## Ni2Sb3Te (Pm)
the Boltzmann equation for a metal (on r2SCAN's electron-phonon coupling, with PBEsol's spin-orbit correction) results
electron mean free path λ at 300 K (r2SCAN, with any SOC correction): 12.0 nm
phonon contribution to the electrical resistivity at 300 K: 15.35 uOhm cm
r2SCAN resistivity of a square wire of width 8 nm at 300 K, including any spin-orbit correction: 27.3 uOhm cm
Drude momentum relaxation time of electrons at 300 K in r2SCAN, with any spin-orbit coupling correction included: 17.8 fs
resistivity anisotropy ρ_max/ρ_min (r2SCAN, with any spin-orbit correction): 1.29
minimum over directions of the phonon-limited resistivity ρ at 300 K (r2SCAN, with SOC correction if any): 13.99 uOhm cm